Computed values

r2SCAN gives Hf₂Pd₃Au (space group #99) a K0 of 175 GPa.
r2SCAN gives amorphous Si₀.₅₅B₀.₄₅O₀.₉₄₄N₀.₅₅₄ (remark: a learned potential made the glass) a low-frequency dielectric constant of 4.983.
r2SCAN predicts that Ni3Sn-type Sc₃In has a width of the energy range where the principal components of Re ε differ in sign of 0.00 eV and a mean imaginary dielectric constant ε₂ due to interband transitions at wavelengths of 800 to 2500 nm of 29.
optB88-vdW predicts that a neutral Cl antisite on the Tc site in TcF₂Cl₂ (space group #65) (periodic cell with 30 atoms) has an average DOS within approximately ±0.4 eV of the Fermi level of 0.891 states/eV per atom.
r2SCAN gives Ti₂RhZn (space group #123) a ħω_p (intraband, unscreened) of 4.37 eV, a lowest bare plasma energy over all polarisations of 3.93 eV, a lowest plasmon frequency of 6.76 eV, a LSPR quality factor −ε′/ε″ (λ = 633 nm) of 0.27, a solar absorptivity of the opaque material of 42 % and a luminous transmittance of a 10 nm thick film of 28 %.
r2SCAN gives a random alloy of ScₓZr₁₋ₓSi (x = 0.5) (space group #63) a formation energy from the elements of -0.92 eV per atom.
PBEsol gives In₂PbBr₆ (space group #146) a θD from the mean sound velocity of 92.01 K.
r²SCAN+rVV10 predicts that BaSr₅Bi₄ (space group #12) has an intraband plasma frequency of 0.33 eV, a Fermi velocity vF (rms) of 2.76 ×10⁵ m/s, a minimum unscreened plasma frequency of 0.20 eV, a ħω_p (max) of 0.48 eV and an electrical resistivity times electron mean free path (ρ·λ) for transport along the best axis of 763 ×10⁻¹⁶ Ω m².
r²SCAN+rVV10 predicts that Ni₃CuBe₂ (space group #123) has a mass density of 7.65 g cm⁻³, an energy relative to competing phases of 10 meV/atom, a cohesive energy Ec of 4.73 eV per atom and a total DOS at the Fermi energy of 0.32 per eV per atom.
PET-OMAD-S (machine-learned potential) gives VRu₂Zn (space group #123) (at a pressure of 8 GPa) an average volume per atom of 12.6 Å³/atom.
r2SCAN predicts that Ca₂MoTc₂O₁₂ (space group #15) has an average volume per atom of 14.2 Å³/atom.
r2SCAN gives Au4InSn2Bi (space group I4/mmm) a Bi-6p N(EF) per eV per Bi atom of 0.55.
r2SCAN predicts that Sc₄C₂SbSe (space group #187) has a stiffness coefficient c11 of 217 GPa, a stiffness coefficient c12 of 68.2 GPa, a stiffness coefficient c13 of 58.5 GPa, a stiffness coefficient c33 of 221 GPa and a stiffness coefficient c44 of 71.3 GPa.
r2SCAN predicts that La₃Co₇Al₂ (space group #166) has a La-5d N(EF) per eV per La atom of 0.37, a La-4f N(EF) per eV per La atom of 0.060, a Co-3d N(EF) per eV per Co atom of 0.54 and an Al-3p N(EF) per eV per Al atom of 0.25.
r2SCAN gives Hf₂V₂CN₃ (space group #25) an average volume per atom of 10.6 Å³/atom.
r2SCAN gives AgAu₆Sn (space group #38) a mean atoms-in-molecules (AIM) basin volume for Ag of 15.7 Å^3, a mean atoms-in-molecules (AIM) basin volume for Au of 18.8 Å^3 and a mean atoms-in-molecules (AIM) basin volume for Sn of 17.1 Å^3.
r2SCAN predicts that Sc₃AlGe₂ (space group #71) has a stiffness coefficient c44 of 60.9 GPa, a stiffness coefficient c55 of 42.3 GPa and a stiffness coefficient c66 of 98.7 GPa.
r2SCAN gives CaIn3Sn2 (space group Cmmm) a (ρλ)_max (worst transport axis) of 13.6 ×10⁻¹⁶ Ω m².
PET-MAD-S 1.6 (machine-learned potential) predicts that Nb₂Al₃Pt₃ (space group #59) (2:2 superlattice) has an average volume per atom of 15.6 Å³/atom.
PBEsol predicts that La₃YSb₄ (space group #65) has a lowest zone-center optical phonon frequency (negative if imaginary) of 58.73 cm⁻¹.
MACE-MPA-0 (machine-learned potential) predicts that Hg₂Cd₃ (space group #12) (remark: doubtful: it relaxed to a cell whose proportions differ from the given one's by over 8%) has a K0 of 31 GPa.
HSE06 + SOC predicts that holes in BaAs₂P (space group #12) has a maximum PF/τ at room temperature with a Seebeck coefficient of at least 100 μV/K in magnitude of 5.5 ×10¹⁰ W/(m K² s) and a maximum PF/τ at 600 K with a Seebeck coefficient of at least 100 μV/K in magnitude of 14 ×10¹⁰ W/(m K² s).
r2SCAN predicts that Hf3NiSb7 (space group Pnma) has an average volume per atom of 22.5 Å³/atom.
r2SCAN predicts that CaZn₃ (space group #63) has a D(EF) of 0.47 per eV per atom.
r²SCAN+rVV10 gives cubic NbN(100) with a cubic Co(100) overlayer a work of separation W_sep of 2.65 J/m^2, a shortest interfacial contact distance of 2.10 angstrom and a V_CPD of 1.53 eV.
r2SCAN gives SnP₂O₆ (space group #9) a phonon cut-off frequency ν_max of 1331 cm⁻¹, a highest LO phonon frequency at Γ of 1330 cm⁻¹, a first moment of the normalized phonon density of states of 494 cm⁻¹, a Debye temperature θD from the average phonon frequency of 948 K, a widest gap in the phonon density of states of 115 cm⁻¹ and a zero-point energy of 91.9 meV/atom.
r²SCAN+rVV10 predicts that Tl₂B₂Se₇ (space group #15) has a stiffness coefficient c11 of 43.8 GPa, a stiffness coefficient c12 of 21.4 GPa, a stiffness coefficient c13 of 17.5 GPa, a stiffness coefficient c22 of 27.5 GPa, a stiffness coefficient c23 of 19.8 GPa and a stiffness coefficient c33 of 52.4 GPa.
r2SCAN gives ZrTaNi₂ (space group #38) a mean imaginary dielectric constant ε₂ due to interband transitions at wavelengths of 800 to 2500 nm of 43.
r²SCAN + SOC predicts that SrIrIn₄ (space group #51) (remark: The undoped crystal's own electrons and holes change the coefficient by 10 μV/K or more up to 10²¹ per cm³ at 300 K, up to 10²¹ at 600 K and up to 10²¹ at 900 K, and the second set's often at heavier doping and lower temperature too. Those values hang on the overlap, and on giving electrons and holes the same relaxation time. HSE06 gives these bands no gap) has an a-axis electrical conductivity per relaxation time σ/τ of the undoped material at room temperature of 130 ×10¹⁸ per Ω m s, an a-axis electrical conductivity per relaxation time σ/τ of the undoped material at 600 K of 130 ×10¹⁸ per Ω m s, an a-axis electrical conductivity per relaxation time σ/τ of the undoped material at 900 K of 140 ×10¹⁸ per Ω m s, an intrinsic b-axis conductivity normalised by the relaxation time τ at room temperature of 320 ×10¹⁸ per Ω m s, an intrinsic b-axis conductivity normalised by the relaxation time τ at 600 K of 320 ×10¹⁸ per Ω m s and an intrinsic b-axis conductivity normalised by the relaxation time τ at 900 K of 320 ×10¹⁸ per Ω m s.
r²SCAN+rVV10 predicts that C6H9NO7S (space group P-1) has a minimum hydrogen–oxygen bond distance d_min of 0.99 angstrom, a minimum carbon–hydrogen bond distance d_min of 1.08 angstrom, a minimum oxygen–nitrogen bond distance d_min of 1.22 angstrom, a NN C–C separation of 1.38 angstrom and a minimum oxygen–sulfur bond distance d_min of 1.46 angstrom.
r2SCAN predicts that Ba2MgIn (space group Fm-3m) has a real part of the dielectric constant at a wavelength of 633 nm of -7.4 and an imaginary part of the dielectric constant at a wavelength of 633 nm of 20.
r2SCAN predicts that Ti₄Ru₃Al (space group #47) has an average volume per atom of 14.7 Å³/atom.